Simulation summary

At the DFT-LDA level, orthorhombic Al₂InP₃ (No. 31) shows a unit-cell volume of 257.4 Å³, a number of atoms in the cell of 12 and a volume per atom of 21.45 Å³. According to r²SCAN+D3(BJ), cubic Li₃Mg₅ (No. 229) has a conventional cell volume of 324.9 Å³ and a number of formula units Z of 2. At the r2SCAN meta-GGA level, hexagonal quicklime (No. 194) shows a volume of the conventional unit cell (Z = 2) of 55.49 Å³ and a volume per atom of 13.87 Å³. At the r²SCAN+rVV10 level, Ni2InAuSn2 (P-4m2) shows a volume of the conventional unit cell of 111.3 Å³, a number of formula units Z of 1 and a volume per atom of 18.54 Å³.